Ti6Co5 intermetallic (space group Cmmm)
functional: DFT-r2SCAN
maximum local magnetic moment: 1.36 μB
μ_0M_s: 0.18 T
magnitude of the spin polarisation of the Fermi-level density of states: 44 %
E(lowest non-FM order) − E(FM): 19 meV per magnetic atom

copper manganese gallium sulfide (CuMnGaS3) (space group P1)
functional: DFT-r2SCAN
calculated band gap Eg: 0.80 eV